Calculated properties

compound; symmetry; theory; energy of formation [eV per atom]
Mg2 S3 Sn1; P3m1; vdW-DF; -1.28
O6 Ra1 Sn1 Sr1 Zr1; F-43m; r²SCAN; -2.98
Cd3Hg2Zn3S8; P3m1; PBEsol; -0.57
Ba2 Ca1 F8; Cm; r²SCAN; -3.40
Hf1 S3 Se3 V2; P3m1; rVV10; -0.99
Mo1 V2 W1; P4/mmm; r²SCAN; -0.10
B3 Be2 K1 O7; C2/c; r²SCAN; -2.70
Cu2 La1; P6/mmm; PBE+D3; -0.14
NaCuO2; R-3m; r2SCAN+U; -1.11
chalcopyrite MgSnAs2; -; r²SCAN; -0.41
olivine-type Mg2GeSe4; -; PBEsol; -0.83
Cu2 Lu1 O2 Se2 Tb1; P4mm; r²SCAN; -2.16